Calculated properties

ZnTiCl$_{6}$ in R$\bar{3}$, #148 by LDA => unit-cell volume (hexagonal axes, Z = 3) 481.3 Å³, volume per atom 20.06 Å³
Fe$_{2}$PtPd in Pmmm, #47 by LDA => unit-cell volume 51.61 Å³, number of atoms in the cell 4
CeAg8Te6 in R-3 by r²SCAN+rVV10 => unit-cell volume (hexagonal axes, 45 atoms) 1157 Å³, volume per atom 25.72 Å³
ScNbC2 in R-3m by r2SCAN => unit-cell volume (hexagonal axes) 141.2 Å³, number of formula units Z 3
ZnN in F$\bar{4}$3m, #216 by PET-OMAD-S (machine-learned potential) => unit-cell volume 91.88 Å³, number of atoms in the cell 8, volume per atom 11.49 Å³
VTi$_{5}$C$_{6}$ in C2/m, #12 by PET-MAD-S 1.6 (machine-learned potential) => unit-cell volume (Z = 2) 240.8 Å³
rock-salt tin telluride in Fm$\bar{3}$m, #225 by revPBE0 => unit-cell volume 259.4 Å³, number of formula units Z 4, volume per atom 32.43 Å³
(C3H5ON2)(NO3) in Cc by r²SCAN+rVV10 => unit-cell volume 537.0 Å³, number of atoms in the cell 60